With r²SCAN + spin-orbit coupling, we obtain for n-type conduction in AgHg₂BSe₄ in I-4, tetragonal (remark: The undoped crystal's own electrons and holes change the coefficient by 10 μV/K or more up to 10¹⁸ per cm³ at 600 K and up to 10¹⁹ at 900 K, and the second set's often at heavier doping and lower temperature too. Those values hang on the gap, and on giving electrons and holes the same relaxation time. r2SCAN usually makes a gap too narrow. HSE06 gives these bands a gap of 0.59 eV) a (PF/τ)_max (600 K, abs(S) ≥ 100 μV/K) of 2.0 ×10¹⁰ W/(m K² s).
With DFT-r2SCAN, we obtain for Rb₂NiSe₃ in I4/mmm, tetragonal an average volume per atom of 33.6 Å³ per atom.
Calculations on Ni2Pd5Pt2 in C2/m with r²SCAN + spin-orbit coupling yield an orbital moment μL of Pt for b-axis magnetisation of 0.118 μ_B.
With HSE06+BSE, we obtain for BaMgS2O8 in R-3 (+2.4% biaxial strain in the (10-10) plane) an electron–hole binding energy of the lowest direct excitonic state of 1.144 eV, an E_opt (first bright exciton) of 6.854 eV and a refractive index at 589 nm including excitonic effects of 1.699.
With r²SCAN with HSE06 band edges, we obtain for a N vacancy defect (VN) in Zn₂GeSiN₄ in I-4, tetragonal (reservoirs: phases into which the host would decompose) a defect formation energy of the +3 charge state for EF at the valence band edge of -0.84 eV, a defect formation energy of the +2 charge state for EF at the valence band edge of -0.24 eV, a defect formation energy of the +1 charge state for EF at the valence band edge of 0.38 eV, a defect formation energy of the 0 charge state for EF at the valence band edge of 3.51 eV and a defect formation energy of the -1 charge state for EF at the valence band edge of 7.08 eV.
Calculations on Ba3AsBr2 in Immm with r²SCAN+rVV10 yield a 400–700 nm absorption cross section per volume of a sphere in water in the small-particle limit of 11 μm²/μm³ and a 700–1350 nm absorption cross section per volume of a sphere in water in the small-particle limit of 23 μm²/μm³.
With DFT-HSE06, we obtain for CsRb2Ag3As2 in R-3m a VRH shear modulus G of 9.52 GPa, a Hill Young's modulus EH of 24.80 GPa, an elastic stiffness c11 of 31.39 GPa, an elastic stiffness c12 of 9.15 GPa, an elastic stiffness c13 of 17.77 GPa and an elastic stiffness c33 of 43.96 GPa.
Calculations on RhPd₉Cu₂ in P4/mmm, tetragonal with DFT-r2SCAN yield an average volume per atom of 14.4 Å³ per atom.